| Compound | Space group | Theory | Remark | Result | lab value |
|---|---|---|---|---|---|
| ScTi3Sb4 | #194 | r2SCAN+rVV10 | - | ρ 6.18 g/cc; E_compound − E_competing phases 25 meV atom⁻¹; cohesive energy E_c 4.46 eV per atom; DOS at E_F 0.64 per eV per atom | - |
| Tl2GeS4 | P21/c | r2SCAN+rVV10 | - | ρ 5.46 g/cc; E_compound − E_competing phases 35 meV atom⁻¹; cohesive energy E_c 3.40 eV per atom | - |
| Co2Pd2GaSb | P-6m2 | GGA-PBEsol | - | ρ 10.48 g/cc; nearest-neighbor distance averaged over all atoms 2.499 Å; unit cell dimension a 4.206 Å; cell length c 5.397 Å; average distance from the Pd site to its 14 nearest neighbors 2.767 Å | - |
| Co2Sn3 | P-3m1 | r2SCAN meta-GGA | - | ρ 8.993 g/cc; nearest-neighbor distance averaged over all atoms 2.622 Å; unit cell dimension a 4.397 Å; cell length c 5.226 Å; average distance from the Sn site to its first coordination shell 2.841 Å | - |
| HfGe3 | #51 | r2SCAN meta-GGA | - | ρ 7.86 g/cc; E_compound − E_competing phases 210 meV atom⁻¹; cohesive energy E_c 4.65 eV per atom; DOS at E_F 0.34 per eV per atom | - |
| TaNb3N4 | P-6 | r2SCAN meta-GGA | - | ρ 9.37 g/cc; E_compound − E_competing phases -2 meV atom⁻¹; cohesive energy E_c 7.15 eV per atom; DOS at E_F 0.11 per eV per atom | - |
| a-Al0.65Zr0.24Si0.11O1.68 | - | r2SCAN+rVV10 | a learned potential made the glass | mass density 3.68 g/cc | - |
| YbPtAuIn | F-43m | GGA-PBEsol | - | ρ 14.59 g/cc; E_compound − E_competing phases 74 meV atom⁻¹; DOS at E_F 0.92 per eV per atom | - |
| Cu16CdFe7Sn8Se32 | I-42m | r2SCAN meta-GGA | - | ρ 5.59 g/cc; E_compound − E_competing phases 26 meV atom⁻¹; cohesive energy E_c 3.54 eV per atom; DOS at E_F 0.00 per eV per atom | - |
| t-zirconia | - | r2SCAN meta-GGA | - | ρ 6.04 g/cc; E_compound − E_competing phases 27 meV atom⁻¹; cohesive energy E_c 7.51 eV per atom | density 6.1 g/cm³ (tetragonal); ZrO2 (phase not stated): cohesive energy 7.573 eV per atom (heats of formation) |
| HfGe3O8 | #65 | r2SCAN meta-GGA | - | ρ 7.169 g/cc; nearest-neighbor distance averaged over all atoms 1.911 Å; unit cell dimension a 6.327 Å; lattice constant b 6.452 Å; cell length c 5.950 Å; average distance from the Hf site to its 6 nearest neighbors 2.042 Å | - |
| MgTi3C2 | #194 | r2SCAN meta-GGA | - | ρ 3.87 g/cc; cohesive energy E_c 5.88 eV per atom; DOS at E_F 0.399 per eV per atom | - |
| MgNiTi(PO4)3 | #161 | r2SCAN+U | - | ρ 3.24 g/cc | - |
| CuCrTeO6 | #102 | r2SCAN+U | - | ρ 6.06 g/cc; E_compound − E_competing phases 5 meV atom⁻¹; DOS at E_F 0.22 per eV per atom | - |
| Pt3Se2 | #155 | r2SCAN meta-GGA | - | ρ 13.11 g/cc; E_compound − E_competing phases 242 meV atom⁻¹; cohesive energy E_c 4.50 eV per atom; DOS at E_F 0.42 per eV per atom | - |
| RuO3 | P21212 | r2SCAN+rVV10 | - | ρ 5.11 g/cc; E_compound − E_competing phases 54 meV atom⁻¹; cohesive energy E_c 4.71 eV per atom; DOS at E_F 0.15 per eV per atom | - |